Computed values

* SmIr2Ge2 (space group P4/nmm): r2SCAN samarium 5d density of states at the Fermi energy per eV per samarium atom 0.64, iridium 5d density of states at the Fermi energy per eV per iridium atom 0.42, germanium 4s density of states at the Fermi energy per eV per germanium atom 0.039, germanium 4p density of states at the Fermi energy per eV per germanium atom 0.32
* La2Zn2I (space group R-3m): r²SCAN+rVV10 mean net atomic charge of La from Bader analysis 1.33 e, mean net atomic charge of Zn from Bader analysis -0.89 e, mean net atomic charge of I from Bader analysis -0.88 e
* LaNi2Cu (space group R3m): r2SCAN perceptual lightness L* 79, redness (a*) -2, b* value -1, C* value in CIELAB color space 2
* PdZr2Te4 (space group C2/m): r²SCAN+rVV10 N(EF) with SOC 0.26 per eV per atom
* BiRhS (space group P213): r2SCAN formation energy from the elements -0.50 eV/atom
* tetragonal YB4(110) deposited on γ′-Cu3Al(001): r²SCAN+rVV10 work of separation W_sep 2.90 J m-2, shortest interatomic distance across the interface 2.00 Å, Φ(YB4) − Φ(Cu3Al) 0.03 eV
* Sr4Ca5Mg2 (space group P2/m): r2SCAN EFG Vzz (Mg) 0.94 ×10²¹ V/m², asymmetry parameter η of the Mg EFG tensor 0.25, size of the Mg NMR quadrupolar coupling CQ 4.52 MHz, highest ν_NQR(Mg) 1.34 MHz
* Ca2MnN3 (space group Cmce): r2SCAN shortest Mn–N bond length 1.73 Å, shortest Ca–N bond length 2.40 Å
* Ra2PrBiO6 (space group R-3): r2SCAN mh* (ab plane) 3.9 m_e, hole eff. mass (c direction) 3.8 m_e
* CaMgSi (space group Pnma): HSE06 + SOC a-axis electrical conductivity per relaxation time σ/τ of the undoped material at 300 K 0.010 ×10¹⁸ per Ω m s, a-axis electrical conductivity per relaxation time σ/τ of the undoped material at 600 K 0.40 ×10¹⁸ per Ω m s, a-axis electrical conductivity per relaxation time σ/τ of the undoped material at 900 K 1.6 ×10¹⁸ per Ω m s, undoped electrical conductivity over relaxation time along the b axis at 900 K 1.7 ×10¹⁸ per Ω m s
* ordered Mg0.5Zn0.5S (space group I-42d): r2SCAN relative total energy (R3m phase taken as zero) -6.92 meV per atom
* PtPdHgIn (space group Pmmm): SevenNet-l3i5 (machine-learned potential) mean atomic volume 18.1 Å³/atom
* W7O17(PO4)2 (space group P21/c): r²SCAN+U total spin mag. moment incl. SO coupling 1.75 μB per formula unit
* YMg3In2 (space group C2/m): r2SCAN 46 component of the elastic stiffness tensor in Voigt notation 0.5 GPa
* Sr2RhSe3F (space group P21/c): r2SCAN mean atomic volume 23.7 Å³/atom
* K2Pb3I8 (space group C2/m): r²SCAN+rVV10 formation energy from the elements -1.00 eV/atom
* CuMg2GaS4 (space group I-42m), 600 K: r2SCAN cubic anharmonic force as a percentage of the harmonic force at classical thermal displacements 29, 100 × τ_4ph⁻¹/τ_total⁻¹ for heat-carrying modes 24, tunnelling contribution as a percentage of thermal conductivity 10
* InGa3P3Sb (space group P3m1), (11-20) surface, 6.0 Å film: HSE06 theoretical lowest direct band-gap energy E_dir 1.301 eV
* SrLaAsSe (space group R3m), at 600 K: r²SCAN+rVV10 κ_lat (a axis) 4.4 W m-1 K-1, b-axis lattice thermal conductivity 4.4 W m-1 K-1, κL along c 3.2 W m-1 K-1
* Nb15MoO40F (space group C2): r2SCAN 11 component of the elastic stiffness tensor in Voigt notation 300 GPa, 12 component of the elastic stiffness tensor in Voigt notation 128 GPa, 13 component of the elastic stiffness tensor in Voigt notation 94.7 GPa, 22 component of the elastic stiffness tensor in Voigt notation 303 GPa, 23 component of the elastic stiffness tensor in Voigt notation 99.2 GPa, 33 component of the elastic stiffness tensor in Voigt notation 278 GPa
* KLaCr2O8 (space group P2_1/c): r2SCAN hole eff. mass (c direction) 4.7 m_e
* ZrGeO4 (space group Cm), fixed TiGeO4 cell: PBEsol+U theoretical bandgap 2.94 eV
* C7H7IO2 (space group P2_1): r²SCAN + SOC VB spin splitting 74 meV, conduction-band spin splitting Δc 8 meV
* TiMn4Co10Ga5 (space group R-3m): r2SCAN occupation n_3d per Ti atom 2.9, normalized first moment of the occupied Ti 3d projected density of states about EF -2.48 eV, occupation n_3d per Mn atom 5.7, normalized first moment of the occupied Mn 3d projected density of states about EF -2.30 eV, occupation n_3d per Co atom 7.9, normalized first moment of the occupied Co 3d projected density of states about EF -1.80 eV